Simulation summary

crystal  space group  case  experiment  functional  remark  result
orthorhombic Na3BaSr2BiSb2  Amm2  -  -  r²SCAN+rVV10 shifted to the HSE06 gap  -  refractive index at 589 nm (along a) 3.58; refractive index at 589 nm (along b) 4.13; refractive index at 589 nm (along c) 3.98
hexagonal Pd3Cu3Ag  P63/m  -  -  r2SCAN  -  reflectance (450 nm) 56 %; reflectance (550 nm) 59 %; reflectance (633 nm) 62 %; reflectance (650 nm) 63 %
monoclinic Rb2UI2Br4  C2/m  -  -  r²SCAN+U  -  electron mass (at 3° from [10−1]) 4.7 m_e; electron mass (along b) 11 m_e; electron mass (at 22° from the normal to the ab plane) 13 m_e
tetragonal CuNiS2  P-4m2  -  -  r2SCAN  -  volume 16.8 Å³ per atom
tetragonal RuNiCuAl2  I4mm  -  -  PBEsol  -  computed band gap 0.00 eV
hexagonal Zr5Pb3P  P63/mcm  -  -  r2SCAN  -  field gradient Vzz (Pb) -28.2 ×10²¹ V/m²; field gradient's asymmetry (Pb) 0.93; field gradient Vzz (P) 0.65 ×10²¹ V/m²; field gradient's asymmetry (P) 0.00
orthorhombic Hf2Cu3Ga  Fmmm  -  -  r2SCAN  -  field gradient Vzz (Ga) 9.78 ×10²¹ V/m²; field gradient's asymmetry (Ga) 0.03; quadrupole coupling size (Ga) 40.4 MHz; highest NQR line (Ga) 20.2 MHz
chalcopyrite cadmium germanium diarsenide  I-42d  ruthenium substituting for cadmium, site fraction 1/10  -  PBEsol+DMFT  -  largest lasting moment of a d shell in the paramagnet 0.313 μB; largest instantaneous moment of a d shell 1.425 μB
monoclinic Ba5NiAg  C2/c  -  -  r2SCAN  -  plasma frequency 1.56 eV; rms Fermi velocity 2.41 ×10⁵ m/s; resistivity times mean free path 52.1 ×10⁻¹⁶ Ω m²; lowest plasma frequency 1.45 eV; highest plasma frequency 1.69 eV; resistivity times mean free path along best axis 44.7 ×10⁻¹⁶ Ω m²
Cu(111) grown on BaAgSb(0001)  -  -  -  r²SCAN+rVV10  this method failed a lab check: work of separation  work of separation 0.821 J/m²
V3Ge0.5Ga0.5  Pm-3n  randomly mixed alloy  -  r2SCAN  -  mean sizes of spin moments in atomic spheres (V) 0.88 μB
delta-titanium dihydride  Fm-3m  -  formation enthalpy -144 kJ/mol (cubic, 298 K)  r2SCAN  -  formation energy -0.54 eV per atom